Computed values

r2SCAN, at 300 K with vibrations predicts that orthorhombic Pa2Re3Al9 in #63 has a vibrationally corrected r²SCAN volume at 300 K of 17.15 Å³ per atom. r2SCAN, at 300 K with vibrations predicts that cubic Sc2CuHg in #225 has a vibrationally corrected r²SCAN volume at 300 K of 19.56 Å³ per atom.